First-principles data

PET-OMAD-S (machine-learned potential) run on In3AlAs2P2 in Fmm2 finished: lowest optical phonon at the zone centre (negative if imaginary) = 60.64 cm⁻¹, mean linear thermal expansion coefficient at 300 K = 4.109 10⁻⁶/K, mean Grüneisen parameter at 300 K = 0.515, heat capacity at constant pressure at 300 K = 182.96 J/(mol K), entropy at 298.15 K = 266.56 J/(mol K)
r2SCAN run on orthorhombic FeS2, external pressure of 4 GPa finished: lowest optical phonon at the zone centre (negative if imaginary) = 216.3 cm⁻¹, mean linear thermal expansion coefficient at 300 K = 6.800 10⁻⁶/K, mean Grüneisen parameter at 300 K = 1.418, heat capacity at constant pressure at 300 K = 60.48 J/(mol K), entropy at 298.15 K = 49.59 J/(mol K) [expt.: FeS2 (marcasite, Pnnm) at ambient pressure: heat capacity = 62 J/(mol K), standard entropy = 53.9 J/(mol K) (298 K); FeS2 (pyrite, Pa-3) at ambient pressure: linear thermal expansion coefficient = 9.1 10⁻⁶/K (313 K), Grüneisen parameter = 1.47]
PBEsol run on Ag2CuIn in P4/mmm finished: lowest optical phonon at the zone centre (negative if imaginary) = 84.50 cm⁻¹, mean linear thermal expansion coefficient at 300 K = 20.23 10⁻⁶/K, mean Grüneisen parameter at 300 K = 2.730, heat capacity at constant pressure at 300 K = 103.00 J/(mol K), entropy at 298.15 K = 173.72 J/(mol K)
PET-OMAD-S (machine-learned potential) run on Mg2SSe in I-42d finished: lowest optical phonon at the zone centre (negative if imaginary) = 75.97 cm⁻¹, mean linear thermal expansion coefficient at 300 K = 4.770 10⁻⁶/K, mean Grüneisen parameter at 300 K = 0.462, heat capacity at constant pressure at 300 K = 90.48 J/(mol K), entropy at 298.15 K = 122.68 J/(mol K)
PET-OMAD-S (machine-learned potential) run on MgSc3C in Pm-3m finished: lowest optical phonon at the zone centre (negative if imaginary) = 181.5 cm⁻¹, mean linear thermal expansion coefficient at 300 K = 8.980 10⁻⁶/K, mean Grüneisen parameter at 300 K = 1.170, heat capacity at constant pressure at 300 K = 111.45 J/(mol K), entropy at 298.15 K = 126.20 J/(mol K)
PET-OMAD-S (machine-learned potential) run on BaAl2Te4 in I422 finished: lowest optical phonon at the zone centre (negative if imaginary) = 26.23 cm⁻¹, mean linear thermal expansion coefficient at 300 K = 18.96 10⁻⁶/K, thermal expansion coefficient across the c axis at 300 K = 24.47 10⁻⁶/K, thermal expansion coefficient along the c axis at 300 K = 7.935 10⁻⁶/K, mean Grüneisen parameter at 300 K = 1.154, heat capacity at constant pressure at 300 K = 168.70 J/(mol K)
PBEsol run on AuAgS4 in P2/c finished: lowest optical phonon at the zone centre (negative if imaginary) = 54.31 cm⁻¹, mean linear thermal expansion coefficient at 300 K = 14.54 10⁻⁶/K, mean Grüneisen parameter at 300 K = 0.933, heat capacity at constant pressure at 300 K = 136.92 J/(mol K), entropy at 298.15 K = 195.96 J/(mol K)
PET-OMAD-S (machine-learned potential) run on SnTiO3 in P2_1/m finished: lowest optical phonon at the zone centre (negative if imaginary) = 69.87 cm⁻¹, mean linear thermal expansion coefficient at 300 K = 6.521 10⁻⁶/K, mean Grüneisen parameter at 300 K = 0.357, heat capacity at constant pressure at 300 K = 99.40 J/(mol K), entropy at 298.15 K = 116.00 J/(mol K)
r2SCAN run on TiRuIrIn in F-43m finished: lowest optical phonon at the zone centre (negative if imaginary) = 180.0 cm⁻¹, mean linear thermal expansion coefficient at 300 K = 7.226 10⁻⁶/K, mean Grüneisen parameter at 300 K = 1.940, heat capacity at constant pressure at 300 K = 94.80 J/(mol K), entropy at 298.15 K = 124.92 J/(mol K)
PBEsol run on half-Heusler ScPdBi finished: lowest optical phonon at the zone centre (negative if imaginary) = 151.9 cm⁻¹, mean linear thermal expansion coefficient at 300 K = 10.48 10⁻⁶/K, mean Grüneisen parameter at 300 K = 1.724, heat capacity at constant pressure at 300 K = 72.81 J/(mol K), entropy at 298.15 K = 112.14 J/(mol K)
r2SCAN run on TiW in Cmmm finished: lowest optical phonon at the zone centre (negative if imaginary) = 148.5 cm⁻¹, mean linear thermal expansion coefficient at 300 K = 6.482 10⁻⁶/K, mean Grüneisen parameter at 300 K = 1.588, heat capacity at constant pressure at 300 K = 49.14 J/(mol K), entropy at 298.15 K = 66.50 J/(mol K)
r2SCAN run on Ti2MoNi in P4/mmm finished: lowest optical phonon at the zone centre (negative if imaginary) = 111.3 cm⁻¹, mean linear thermal expansion coefficient at 300 K = 8.197 10⁻⁶/K, thermal expansion coefficient across the c axis at 300 K = 9.794 10⁻⁶/K, thermal expansion coefficient along the c axis at 300 K = 5.002 10⁻⁶/K, mean Grüneisen parameter at 300 K = 1.550, heat capacity at constant pressure at 300 K = 96.40 J/(mol K)
PET-OMAD-S (machine-learned potential) run on TiSi3O8 in C2/m finished: lowest optical phonon at the zone centre (negative if imaginary) = 150.6 cm⁻¹, mean linear thermal expansion coefficient at 300 K = 4.784 10⁻⁶/K, mean Grüneisen parameter at 300 K = 1.231, heat capacity at constant pressure at 300 K = 187.6 J/(mol K), entropy at 298.15 K = 125.0 J/(mol K)
PET-OMAD-S (machine-learned potential) run on PtRh3 in Cmmm finished: lowest optical phonon at the zone centre (negative if imaginary) = 127.4 cm⁻¹, mean linear thermal expansion coefficient at 300 K = 7.915 10⁻⁶/K, mean Grüneisen parameter at 300 K = 2.502, heat capacity at constant pressure at 300 K = 96.12 J/(mol K), entropy at 298.15 K = 128.64 J/(mol K)
r2SCAN run on Cu2Al3 in P-3m1 finished: lowest optical phonon at the zone centre (negative if imaginary) = 131.9 cm⁻¹, mean linear thermal expansion coefficient at 300 K = 13.33 10⁻⁶/K, thermal expansion coefficient across the c axis at 300 K = 14.51 10⁻⁶/K, thermal expansion coefficient along the c axis at 300 K = 10.97 10⁻⁶/K, mean Grüneisen parameter at 300 K = 1.820, heat capacity at constant pressure at 300 K = 115.65 J/(mol K)
PBEsol run on AgGa in P-6m2 finished: lowest optical phonon at the zone centre (negative if imaginary) = 81.72 cm⁻¹, mean linear thermal expansion coefficient at 300 K = 23.00 10⁻⁶/K, thermal expansion coefficient across the c axis at 300 K = 23.87 10⁻⁶/K, thermal expansion coefficient along the c axis at 300 K = 21.25 10⁻⁶/K, mean Grüneisen parameter at 300 K = 2.648, heat capacity at constant pressure at 300 K = 51.78 J/(mol K)
PBEsol run on LuAlO3 in P2_1/m finished: lowest optical phonon at the zone centre (negative if imaginary) = 79.11 cm⁻¹, mean linear thermal expansion coefficient at 300 K = 4.075 10⁻⁶/K, mean Grüneisen parameter at 300 K = 0.782, heat capacity at constant pressure at 300 K = 91.40 J/(mol K), entropy at 298.15 K = 88.45 J/(mol K)
PBEsol run on GeSi4 in Imma finished: lowest optical phonon at the zone centre (negative if imaginary) = 75.40 cm⁻¹, mean linear thermal expansion coefficient at 300 K = 2.247 10⁻⁶/K, mean Grüneisen parameter at 300 K = 0.359, heat capacity at constant pressure at 300 K = 103.05 J/(mol K), entropy at 298.15 K = 114.05 J/(mol K)
r2SCAN run on GaAl2P2As in Imm2 finished: lowest optical phonon at the zone centre (negative if imaginary) = 96.24 cm⁻¹, mean linear thermal expansion coefficient at 300 K = 3.870 10⁻⁶/K, mean Grüneisen parameter at 300 K = 0.589, heat capacity at constant pressure at 300 K = 128.52 J/(mol K), entropy at 298.15 K = 146.04 J/(mol K)
PBEsol run on LaZrB4 in P6/mmm finished: lowest optical phonon at the zone centre (negative if imaginary) = 146.5 cm⁻¹, mean linear thermal expansion coefficient at 300 K = 5.458 10⁻⁶/K, thermal expansion coefficient across the c axis at 300 K = 5.015 10⁻⁶/K, thermal expansion coefficient along the c axis at 300 K = 6.345 10⁻⁶/K, mean Grüneisen parameter at 300 K = 1.201, heat capacity at constant pressure at 300 K = 105.30 J/(mol K)
PBEsol run on Ba2P in Fm-3m finished: lowest optical phonon at the zone centre (negative if imaginary) = 76.13 cm⁻¹, mean linear thermal expansion coefficient at 300 K = 12.37 10⁻⁶/K, mean Grüneisen parameter at 300 K = 1.057, heat capacity at constant pressure at 300 K = 75.45 J/(mol K), entropy at 298.15 K = 143.37 J/(mol K)
r2SCAN run on Mo2IrNi in Pmmm finished: lowest optical phonon at the zone centre (negative if imaginary) = 128.8 cm⁻¹, mean linear thermal expansion coefficient at 300 K = 7.166 10⁻⁶/K, mean Grüneisen parameter at 300 K = 2.206, heat capacity at constant pressure at 300 K = 97.36 J/(mol K), entropy at 298.15 K = 128.40 J/(mol K)
r2SCAN run on Sc2Te3 in C2/c finished: lowest optical phonon at the zone centre (negative if imaginary) = 45.77 cm⁻¹, mean linear thermal expansion coefficient at 300 K = 12.83 10⁻⁶/K, mean Grüneisen parameter at 300 K = 1.198, heat capacity at constant pressure at 300 K = 121.85 J/(mol K), entropy at 298.15 K = 201.90 J/(mol K)
r2SCAN run on Ca2MgSe3 in P-3m1 finished: lowest optical phonon at the zone centre (negative if imaginary) = 90.55 cm⁻¹, mean linear thermal expansion coefficient at 300 K = 15.32 10⁻⁶/K, thermal expansion coefficient across the c axis at 300 K = 15.69 10⁻⁶/K, thermal expansion coefficient along the c axis at 300 K = 14.59 10⁻⁶/K, mean Grüneisen parameter at 300 K = 1.593, heat capacity at constant pressure at 300 K = 145.38 J/(mol K)
r2SCAN run on Pd3In in Pm-3m finished: lowest optical phonon at the zone centre (negative if imaginary) = 120.0 cm⁻¹, mean linear thermal expansion coefficient at 300 K = 13.34 10⁻⁶/K, mean Grüneisen parameter at 300 K = 2.543, heat capacity at constant pressure at 300 K = 101.36 J/(mol K), entropy at 298.15 K = 157.68 J/(mol K)
r2SCAN run on MoP in Pnma finished: lowest optical phonon at the zone centre (negative if imaginary) = 164.0 cm⁻¹, mean linear thermal expansion coefficient at 300 K = 7.278 10⁻⁶/K, mean Grüneisen parameter at 300 K = 1.700, heat capacity at constant pressure at 300 K = 44.62 J/(mol K), entropy at 298.15 K = 46.32 J/(mol K)
PBEsol run on Sr2Pb in Fm-3m finished: lowest optical phonon at the zone centre (negative if imaginary) = 87.80 cm⁻¹, mean linear thermal expansion coefficient at 300 K = 16.33 10⁻⁶/K, mean Grüneisen parameter at 300 K = 1.268, heat capacity at constant pressure at 300 K = 75.21 J/(mol K), entropy at 298.15 K = 151.56 J/(mol K)
PBEsol run on ScRh3C in Pm-3m finished: lowest optical phonon at the zone centre (negative if imaginary) = 133.9 cm⁻¹, mean linear thermal expansion coefficient at 300 K = 7.363 10⁻⁶/K, mean Grüneisen parameter at 300 K = 1.950, heat capacity at constant pressure at 300 K = 109.90 J/(mol K), entropy at 298.15 K = 143.60 J/(mol K)
r2SCAN run on iridarsenite (IrAs2) finished: lowest optical phonon at the zone centre (negative if imaginary) = 104.6 cm⁻¹, mean linear thermal expansion coefficient at 300 K = 5.886 10⁻⁶/K, mean Grüneisen parameter at 300 K = 1.376, heat capacity at constant pressure at 300 K = 69.30 J/(mol K), entropy at 298.15 K = 84.30 J/(mol K)
PBEsol run on W3Mo5 in Im-3m finished: lowest optical phonon at the zone centre (negative if imaginary) = 127.4 cm⁻¹, mean linear thermal expansion coefficient at 300 K = 4.725 10⁻⁶/K, mean Grüneisen parameter at 300 K = 1.669, heat capacity at constant pressure at 300 K = 190.48 J/(mol K), entropy at 298.15 K = 239.28 J/(mol K)
r2SCAN run on alpha-CdSO4 finished: lowest optical phonon at the zone centre (negative if imaginary) = 64.06 cm⁻¹, mean linear thermal expansion coefficient at 300 K = 9.496 10⁻⁶/K, mean Grüneisen parameter at 300 K = 0.825, heat capacity at constant pressure at 300 K = 101.04 J/(mol K), entropy at 298.15 K = 123.00 J/(mol K) [expt.: heat capacity = 99.6 J/(mol K) (orthorhombic), standard entropy = 123 J/(mol K) (orthorhombic, 298 K)]
PBEsol run on HfGeO4 in Pmmm finished: lowest optical phonon at the zone centre (negative if imaginary) = 65.07 cm⁻¹, mean linear thermal expansion coefficient at 300 K = 3.805 10⁻⁶/K, mean Grüneisen parameter at 300 K = 0.870, heat capacity at constant pressure at 300 K = 113.46 J/(mol K), entropy at 298.15 K = 115.02 J/(mol K)